Simulation summary

r²SCAN gives ZnGa5Al6 (C2/m) a calculated energy band gap of 0.0 eV.
r²SCAN predicts that Y₂CoPt₃Al₄ (P4̄m2) has a calculated energy band gap of 0.0 eV.
r²SCAN predicts that HfZr2Ni4Bi2Sb2 (I-42m) has a calculated energy band gap of 0.7 eV.
GGA-PBEsol predicts that Mo3Cu (Cmmm) has a calculated energy band gap of 0.0 eV.
r²SCAN predicts that ScPdCuAl (F4̄3m) has a calculated energy band gap of 0.0 eV.
In experiments on unstrained InAs (F-43m), the band gap is 0.35 eV (300 K). HSE gives rock-salt InAs (+2% equibiaxial strain in (001), other strain components zero) a calculated energy band gap of 0.0 eV.
HSE gives C14H12N4O3S (P21) a calculated energy band gap of 2.9 eV.
HSE gives La₄B₄Br₅ (C2/m) a calculated energy band gap of 0.0 eV.
HISS predicts that Ta₃VPt₄ (I4/mmm) has a calculated energy band gap of 0.0 eV.
HSE predicts that Sc₄GeAsTe₂ (P2/m) has a calculated energy band gap of 0.0 eV.
As measured, RbF (Fm-3m) has a band gap of 10.3 eV (NaCl structure). PBE0 gives rock-salt RbF (Fm3̄m) a calculated energy band gap of 8.3 eV.
r²SCAN predicts that Ga₂BP₂As (I4̄m2) (keeping the Al₂BP₂As lattice) has a calculated energy band gap of 0.7 eV.
r²SCAN predicts that FeCo₂PtN (P4/mmm) (at 12 GPa) has a calculated energy band gap of 0.0 eV.
HSE gives YGe₂NbO₈ (I4̄m2) a calculated energy band gap of 4.5 eV.
HSE predicts that Sc₃Ta₂NbC₆ (C2/m) has a calculated energy band gap of 0.0 eV.
r²SCAN gives ZnS2O7 (P-1) a calculated energy band gap of 5.6 eV.